Simulation summary

rhombohedral KIn3S4 (#166); r2SCAN+rVV10; cell volume V (hexagonal axes, 24 atoms) 562.8 Å³
monoclinic ordered Hg0.2Cd0.8O (#5); r²SCAN; unit-cell volume (40 atoms) 546.8 Å³; volume per atom 13.67 Å³
ScAuCu (Cmcm); N12; cell volume 204.6 Å³; number of atoms in the cell 12
orthorhombic SrZnOF2 (#63); r2SCAN+rVV10; volume of the conventional unit cell 258.4 Å³; number of atoms in the cell 20
rhombohedral BaHfS3 (#148); r²SCAN; unit cell volume (hexagonal axes, Z = 6) 803.3 Å³
HfIr2B2 (I4/mmm); r²SCAN; cell volume (10 atoms) 123.1 Å³
cubic Li2PdAl (#216); r²SCAN; volume of the unit cell 224.7 Å³; number of formula units Z 4
cubic LiScAuAl (#216); PET-OMat-S (machine-learned potential); unit cell volume (16 atoms) 266.8 Å³